First-principles data

compound  space group  functional  result
TaPt3Zn2  P4/mmm  r²SCAN  volume 14.8 Å³ per atom
Sr2Cu2ZrSe5  C2/m  r2SCAN+rVV10  bulk modulus K 56 GPa
PdPtZn2  P4/mmm  r²SCAN  ΔEf -0.62 eV/atom
Sr5CaSe6  C2/m  r2SCAN+rVV10  stiffness coefficient c11 87.6 GPa; stiffness coefficient c12 23.7 GPa; stiffness coefficient c13 31.9 GPa; stiffness coefficient c22 87.5 GPa; stiffness coefficient c23 31.9 GPa; stiffness coefficient c33 79.3 GPa
CuCdCr4O8  I-4m2  r2SCAN+U shifted to the HSE06 gap  long-wavelength index of refraction 2.27; ε∞ 5.14; optical constant n at 589 nm 2.63; static electronic birefringence 0.167; optical birefringence at 589 nm 0.442; E_onset (direct absorption, α = 1/μm) 2.29 eV
FrPdPo  C2/m  r2SCAN+rVV10  ΔEf -0.61 eV/atom
Hf4CuAu3  Pmm2  GGA-PBEsol  volume 18.1 Å³ per atom
SrRh2B2N  I4/mmm  HSE  softest optical mode frequency at q = 0 (negative if unstable) 125.8 cm^-1